{"compound": "SSe2Tl3", "space_group": "Immm", "method": "r2SCAN+rVV10", "energy above hull [meV/atom]": 30, "cohesive energy [eV/atom]": 2.92, "states at Fermi level [per eV per atom]": 0.38, "unenhanced Sommerfeld coefficient [mJ/(mol K²)]": 5.34, "density [g/cm³]": 8.60, "formation energy with spin-orbit coupling [eV/atom]": -0.284}
{"compound": "Ba2CaCrO6", "space_group": "Fm-3m", "method": "r2SCAN", "vibrational entropy (50 K) [J/(mol K)]": 24, "vibrational entropy (100 K) [J/(mol K)]": 77, "vibrational entropy (200 K) [J/(mol K)]": 174, "vibrational entropy (298 K) [J/(mol K)]": 250, "vibrational entropy (600 K) [J/(mol K)]": 407, "vibrational entropy (1000 K) [J/(mol K)]": 530}
{"compound": "Zr2Rh2Zn", "space_group": "Immm", "method": "r2SCAN", "energy above hull [meV/atom]": 74, "cohesive energy [eV/atom]": 5.46, "states at Fermi level [per eV per atom]": 0.82, "unenhanced Sommerfeld coefficient [mJ/(mol K²)]": 9.70, "density [g/cm³]": 8.57}
{"compound": "C3PZr4", "space_group": "Pm-3m", "method": "PET-OMAD-S (machine-learned potential)", "mean linear thermal expansion coefficient at 300 K [10⁻⁶/K]": 5.218, "mean Grüneisen parameter at 300 K": 1.365, "heat capacity at constant pressure at 300 K [J/(mol K)]": 162.08, "entropy at 298.15 K [J/(mol K)]": 163.36}
{"compound": "Fe4Mn8Y", "space_group": "Cm", "method": "r2SCAN", "energy above hull [meV/atom]": 66, "cohesive energy [eV/atom]": 3.71, "states at Fermi level [per eV per atom]": 0.72, "unenhanced Sommerfeld coefficient [mJ/(mol K²)]": 22.1, "density [g/cm³]": 6.72}
{"compound": "FeRh2Si", "space_group": "P4/mmm", "method": "r2SCAN", "energy above hull [meV/atom]": 70, "cohesive energy [eV/atom]": 5.59, "states at Fermi level [per eV per atom]": 0.43, "unenhanced Sommerfeld coefficient [mJ/(mol K²)]": 4.04, "density [g/cm³]": 9.28}
{"compound": "Ca2Ni3Sn", "space_group": "R-3m", "method": "r2SCAN", "energy above hull [meV/atom]": 136, "cohesive energy [eV/atom]": 3.81, "states at Fermi level [per eV per atom]": 0.57, "unenhanced Sommerfeld coefficient [mJ/(mol K²)]": 8.10, "density [g/cm³]": 5.90, "formation energy with spin-orbit coupling [eV/atom]": -0.247}
{"compound": "4H-zinc monoselenide (ZnSe)", "method": "r2SCAN", "vibrational entropy (50 K) [J/(mol K)]": 9.6, "vibrational entropy (100 K) [J/(mol K)]": 26.6, "vibrational entropy (200 K) [J/(mol K)]": 54.2, "vibrational entropy (298 K) [J/(mol K)]": 72.6, "vibrational entropy (600 K) [J/(mol K)]": 106.4, "vibrational entropy (1000 K) [J/(mol K)]": 131.6, "observed": "ZnSe (F-43m): standard entropy = 72.12 J/(mol K) (298 K, from fit to measured heat capacities, calorimetry)"}
{"compound": "IrScY", "space_group": "P-62m", "method": "r2SCAN", "energy above hull [meV/atom]": 37, "cohesive energy [eV/atom]": 5.90, "states at Fermi level [per eV per atom]": 1.30, "unenhanced Sommerfeld coefficient [mJ/(mol K²)]": 9.18, "density [g/cm³]": 8.30, "formation energy with spin-orbit coupling [eV/atom]": -0.810}
{"compound": "glassy Si–P–Li–O (24.3 at.% Si, 6.2 at.% P, 3.8 at.% Li and 65.8 at.% O)", "method": "r2SCAN+rVV10", "remark": "a learned potential made the glass", "vibrational entropy at 300 K [k_B per atom]": 1.73, "zero-point energy [meV/atom]": 104}
{"compound": "Heusler Pd2SnYb", "method": "r2SCAN", "energy above hull [meV/atom]": 17, "cohesive energy [eV/atom]": 4.17, "states at Fermi level [per eV per atom]": 1.55, "unenhanced Sommerfeld coefficient [mJ/(mol K²)]": 14.64, "density [g/cm³]": 11.07, "formation energy with spin-orbit coupling [eV/atom]": -0.812}
{"compound": "La4SnPSe2", "space_group": "P2/m", "method": "r2SCAN+rVV10", "energy above hull [meV/atom]": 44, "cohesive energy [eV/atom]": 5.50, "states at Fermi level [per eV per atom]": 0.32, "unenhanced Sommerfeld coefficient [mJ/(mol K²)]": 6.00, "density [g/cm³]": 5.97, "formation energy with spin-orbit coupling [eV/atom]": -1.834}
{"compound": "Ti2GeSi3", "space_group": "Pmmn", "method": "r2SCAN", "isochoric heat capacity (50 K) [J/(mol K)]": 12.6, "isochoric heat capacity (100 K) [J/(mol K)]": 55.2, "isochoric heat capacity (200 K) [J/(mol K)]": 110.4, "isochoric heat capacity (298 K) [J/(mol K)]": 129.6, "isochoric heat capacity (600 K) [J/(mol K)]": 144.6, "isochoric heat capacity (1000 K) [J/(mol K)]": 147.6}
{"compound": "B14CaMg", "space_group": "Imma", "method": "r2SCAN", "isochoric heat capacity (50 K) [J/(mol K)]": 6, "isochoric heat capacity (100 K) [J/(mol K)]": 32, "isochoric heat capacity (200 K) [J/(mol K)]": 114, "isochoric heat capacity (298 K) [J/(mol K)]": 197, "isochoric heat capacity (600 K) [J/(mol K)]": 325, "isochoric heat capacity (1000 K) [J/(mol K)]": 370}
{"compound": "CsAlSi", "space_group": "P4/nmm", "method": "r2SCAN+rVV10", "energy above hull [meV/atom]": 0.0, "cohesive energy [eV/atom]": 3.26, "states at Fermi level [per eV per atom]": 0.17, "unenhanced Sommerfeld coefficient [mJ/(mol K²)]": 1.20, "density [g/cm³]": 3.72}
{"compound": "Rh3Ta", "space_group": "P6_3/mmc", "system": "(0001) face, 11.0 Å slab", "method": "PBEsol+DMFT", "electronic heat capacity coefficient γ [mJ/(mol K²)]": 17.372}